compound	symmetry	theory	result
YPdAs2	P4/nmm	r2SCAN	main component V_zz of the EFG tensor at Y -1.28 ×10²¹ V/m²; quadrupole asymmetry parameter for yttrium 0.00
Co4NiPt3	Immm	r2SCAN	main component V_zz of the EFG tensor at Ni 0.94 ×10²¹ V/m²; Ni quadrupolar coupling magnitude 3.68 MHz; maximum nickel nuclear quadrupole resonance (NQR) frequency 1.93 MHz
Nb3SBr7	P3m1	r2SCAN+rVV10	main component V_zz of the EFG tensor at Nb -10.4 ×10²¹ V/m²; quadrupole asymmetry parameter for niobium 0.00; Nb quadrupolar coupling magnitude 80.5 MHz; maximum niobium nuclear quadrupole resonance (NQR) frequency 13.4 MHz; main component V_zz of the EFG tensor at S -2.10 ×10²¹ V/m²; quadrupole asymmetry parameter for sulfur 0.00
Bi2CoRhO6	P21/c	r2SCAN+U	main component V_zz of the EFG tensor at Bi -8.27 ×10²¹ V/m²; quadrupole asymmetry parameter for bismuth 0.83; Bi quadrupolar coupling magnitude 84.4 MHz; maximum bismuth nuclear quadrupole resonance (NQR) frequency 13.2 MHz; main component V_zz of the EFG tensor at Co 10.0 ×10²¹ V/m²; quadrupole asymmetry parameter for cobalt 0.20
FeCo2Pt6	C2/m	r2SCAN	main component V_zz of the EFG tensor at Fe -1.75 ×10²¹ V/m²; quadrupole asymmetry parameter for iron 0.68; main component V_zz of the EFG tensor at Co -3.48 ×10²¹ V/m²; quadrupole asymmetry parameter for cobalt 0.73; Co quadrupolar coupling magnitude 35.3 MHz; maximum cobalt nuclear quadrupole resonance (NQR) frequency 7.13 MHz
Nb2WRh9	P4/mmm	r2SCAN	main component V_zz of the EFG tensor at Nb 0.29 ×10²¹ V/m²; quadrupole asymmetry parameter for niobium 0.00; Nb quadrupolar coupling magnitude 2.27 MHz; maximum niobium nuclear quadrupole resonance (NQR) frequency 0.379 MHz; main component V_zz of the EFG tensor at W -1.25 ×10²¹ V/m²; quadrupole asymmetry parameter for tungsten 0.00
BiGaCrO6	P4_2nm	r2SCAN	main component V_zz of the EFG tensor at Bi 15.6 ×10²¹ V/m²; quadrupole asymmetry parameter for bismuth 0.14; Bi quadrupolar coupling magnitude 159 MHz; maximum bismuth nuclear quadrupole resonance (NQR) frequency 26.5 MHz; main component V_zz of the EFG tensor at Ga 2.62 ×10²¹ V/m²; quadrupole asymmetry parameter for gallium 0.14
BaAu4Bi	F-43m	r2SCAN	main component V_zz of the EFG tensor at Ba 0.00 ×10²¹ V/m²; main component V_zz of the EFG tensor at Bi 0.00 ×10²¹ V/m²
nickel monosilicide (NiSi)	Pmmn	r2SCAN	main component V_zz of the EFG tensor at Ni -1.01 ×10²¹ V/m²; quadrupole asymmetry parameter for nickel 0.48; Ni quadrupolar coupling magnitude 3.94 MHz; maximum nickel nuclear quadrupole resonance (NQR) frequency 2.04 MHz; main component V_zz of the EFG tensor at Si -3.32 ×10²¹ V/m²; quadrupole asymmetry parameter for silicon 0.63
Zr3Fe8Ga	P3m1	r2SCAN	main component V_zz of the EFG tensor at Ga -0.67 ×10²¹ V/m²; quadrupole asymmetry parameter for gallium 0.00; Ga quadrupolar coupling magnitude 2.75 MHz; maximum gallium nuclear quadrupole resonance (NQR) frequency 1.38 MHz
LiCSO3F3	P21/c	r2SCAN+rVV10	main component V_zz of the EFG tensor at Li -0.068 ×10²¹ V/m²; quadrupole asymmetry parameter for lithium 0.79; Li quadrupolar coupling magnitude 0.066 MHz; maximum lithium nuclear quadrupole resonance (NQR) frequency 0.036 MHz; main component V_zz of the EFG tensor at C -3.17 ×10²¹ V/m²; quadrupole asymmetry parameter for carbon 0.04
FeNi2Rh5	I4/mmm	r2SCAN	main component V_zz of the EFG tensor at Fe -0.96 ×10²¹ V/m²; quadrupole asymmetry parameter for iron 0.00; main component V_zz of the EFG tensor at Ni -1.62 ×10²¹ V/m²; quadrupole asymmetry parameter for nickel 0.00; Ni quadrupolar coupling magnitude 6.35 MHz; maximum nickel nuclear quadrupole resonance (NQR) frequency 3.18 MHz
V6WCr	Cmmm	r2SCAN	main component V_zz of the EFG tensor at W -3.18 ×10²¹ V/m²; quadrupole asymmetry parameter for tungsten 0.80
Sr2ZnTe3	Pnma	r2SCAN+rVV10	main component V_zz of the EFG tensor at Zn -1.48 ×10²¹ V/m²; quadrupole asymmetry parameter for zinc 0.43; Zn quadrupolar coupling magnitude 4.36 MHz; maximum zinc nuclear quadrupole resonance (NQR) frequency 1.26 MHz
Zr2Rh2Ga	Immm	r2SCAN	main component V_zz of the EFG tensor at Zr 1.73 ×10²¹ V/m²; quadrupole asymmetry parameter for zirconium 0.86; Zr quadrupolar coupling magnitude 7.35 MHz; maximum zirconium nuclear quadrupole resonance (NQR) frequency 1.99 MHz; main component V_zz of the EFG tensor at Rh 12.4 ×10²¹ V/m²; quadrupole asymmetry parameter for rhodium 0.45
MnTiO4	I-4m2	r2SCAN+U	main component V_zz of the EFG tensor at Mn -1.32 ×10²¹ V/m²; quadrupole asymmetry parameter for manganese 0.00; Mn quadrupolar coupling magnitude 10.5 MHz; maximum manganese nuclear quadrupole resonance (NQR) frequency 3.16 MHz; main component V_zz of the EFG tensor at Ti 0.54 ×10²¹ V/m²; quadrupole asymmetry parameter for titanium 0.00
RbTlS	Pnma	r2SCAN+rVV10	main component V_zz of the EFG tensor at Rb 5.98 ×10²¹ V/m²; quadrupole asymmetry parameter for rubidium 0.54; Rb quadrupolar coupling magnitude 19.3 MHz; maximum rubidium nuclear quadrupole resonance (NQR) frequency 10.1 MHz; main component V_zz of the EFG tensor at Tl -15.9 ×10²¹ V/m²; quadrupole asymmetry parameter for thallium 0.26
BaCa2Mg3	P4/mmm	r2SCAN	main component V_zz of the EFG tensor at Ba -7.56 ×10²¹ V/m²; quadrupole asymmetry parameter for barium 0.00; Ba quadrupolar coupling magnitude 43.1 MHz; maximum barium nuclear quadrupole resonance (NQR) frequency 21.6 MHz; main component V_zz of the EFG tensor at Ca 0.57 ×10²¹ V/m²; quadrupole asymmetry parameter for calcium 0.00
Sr2Cu3InGe4	P-4m2	r2SCAN	main component V_zz of the EFG tensor at Sr 2.89 ×10²¹ V/m²; quadrupole asymmetry parameter for strontium 0.51; Sr quadrupolar coupling magnitude 21.3 MHz; maximum strontium nuclear quadrupole resonance (NQR) frequency 3.48 MHz; main component V_zz of the EFG tensor at In -4.84 ×10²¹ V/m²; quadrupole asymmetry parameter for indium 0.00
potassium lanthanum tetraphosphate (KLaP4O12)	P2_1	r2SCAN	main component V_zz of the EFG tensor at K 2.08 ×10²¹ V/m²; quadrupole asymmetry parameter for potassium 0.62; K quadrupolar coupling magnitude 3.04 MHz; maximum potassium nuclear quadrupole resonance (NQR) frequency 1.61 MHz; main component V_zz of the EFG tensor at La -5.41 ×10²¹ V/m²; quadrupole asymmetry parameter for lanthanum 0.87
Na2VPN4	I-4	r2SCAN	main component V_zz of the EFG tensor at V -1.07 ×10²¹ V/m²; quadrupole asymmetry parameter for vanadium 0.00; V quadrupolar coupling magnitude 1.34 MHz; maximum vanadium nuclear quadrupole resonance (NQR) frequency 0.288 MHz; main component V_zz of the EFG tensor at P 0.012 ×10²¹ V/m²; quadrupole asymmetry parameter for phosphorus 0.00
Mn2AsTe	P-6m2	r2SCAN	main component V_zz of the EFG tensor at Mn -0.80 ×10²¹ V/m²; quadrupole asymmetry parameter for manganese 0.55; Mn quadrupolar coupling magnitude 6.37 MHz; maximum manganese nuclear quadrupole resonance (NQR) frequency 1.82 MHz; main component V_zz of the EFG tensor at As -3.43 ×10²¹ V/m²; quadrupole asymmetry parameter for arsenic 0.04
NaLiPb2Cl6	R3	r2SCAN+rVV10	main component V_zz of the EFG tensor at Na 0.23 ×10²¹ V/m²; quadrupole asymmetry parameter for sodium 0.00; Na quadrupolar coupling magnitude 0.574 MHz; maximum sodium nuclear quadrupole resonance (NQR) frequency 0.287 MHz; main component V_zz of the EFG tensor at Li 0.019 ×10²¹ V/m²; quadrupole asymmetry parameter for lithium 0.00
Y2TiCo2	Immm	r2SCAN	main component V_zz of the EFG tensor at Co 1.73 ×10²¹ V/m²; quadrupole asymmetry parameter for cobalt 0.35; Co quadrupolar coupling magnitude 17.6 MHz; maximum cobalt nuclear quadrupole resonance (NQR) frequency 3.73 MHz
Sr2Pd5In3	Ibam	r2SCAN	main component V_zz of the EFG tensor at Sr -0.77 ×10²¹ V/m²; quadrupole asymmetry parameter for strontium 0.96; Sr quadrupolar coupling magnitude 5.65 MHz; maximum strontium nuclear quadrupole resonance (NQR) frequency 0.866 MHz
zinc nitrate (Zn(NO3)2)	Pa-3	r2SCAN	main component V_zz of the EFG tensor at Zn -1.21 ×10²¹ V/m²; quadrupole asymmetry parameter for zinc 0.00; Zn quadrupolar coupling magnitude 3.58 MHz; maximum zinc nuclear quadrupole resonance (NQR) frequency 1.07 MHz; main component V_zz of the EFG tensor at N -0.83 ×10²¹ V/m²; quadrupole asymmetry parameter for nitrogen 0.00
KUPuBr6	P-31c	r2SCAN+U	main component V_zz of the EFG tensor at K 0.133 ×10²¹ V/m²; quadrupole asymmetry parameter for potassium 0.00; K quadrupolar coupling magnitude 0.194 MHz; maximum potassium nuclear quadrupole resonance (NQR) frequency 0.097 MHz; main component V_zz of the EFG tensor at Br -7.68 ×10²¹ V/m²; quadrupole asymmetry parameter for bromine 0.30
LaNi4Al8	I4/mmm	r2SCAN	main component V_zz of the EFG tensor at La 5.89 ×10²¹ V/m²; quadrupole asymmetry parameter for lanthanum 0.00; La quadrupolar coupling magnitude 29.3 MHz; maximum lanthanum nuclear quadrupole resonance (NQR) frequency 6.28 MHz; main component V_zz of the EFG tensor at Ni -2.55 ×10²¹ V/m²; quadrupole asymmetry parameter for nickel 0.34
YNiRh2B	P4/mmm	r2SCAN	main component V_zz of the EFG tensor at Y -1.87 ×10²¹ V/m²; quadrupole asymmetry parameter for yttrium 0.00; main component V_zz of the EFG tensor at Ni 2.47 ×10²¹ V/m²; quadrupole asymmetry parameter for nickel 0.00; Ni quadrupolar coupling magnitude 9.68 MHz; maximum nickel nuclear quadrupole resonance (NQR) frequency 4.84 MHz
Ba4Ru3TaO12	R-3m	r2SCAN	main component V_zz of the EFG tensor at Ta 5.66 ×10²¹ V/m²; quadrupole asymmetry parameter for tantalum 0.29; Ta quadrupolar coupling magnitude 434 MHz; maximum tantalum nuclear quadrupole resonance (NQR) frequency 92.1 MHz
Pr2Co15Ga2	R-3m	r2SCAN	main component V_zz of the EFG tensor at Ga 1.63 ×10²¹ V/m²; quadrupole asymmetry parameter for gallium 0.00; Ga quadrupolar coupling magnitude 6.75 MHz; maximum gallium nuclear quadrupole resonance (NQR) frequency 3.37 MHz
LaAl4Am3O12	C2	r2SCAN	main component V_zz of the EFG tensor at La 6.82 ×10²¹ V/m²; quadrupole asymmetry parameter for lanthanum 0.73; La quadrupolar coupling magnitude 34.0 MHz; maximum lanthanum nuclear quadrupole resonance (NQR) frequency 6.87 MHz